Compound	Space group	Method	Calculated density [g cm⁻³]	Crystal binding energy relative to isolated atoms [eV per atom]	measured
KPF6	P4/nmm	r2SCAN+rVV10	2.69	4.25	KPF6 (phase not stated): density = 2.591 g/cm³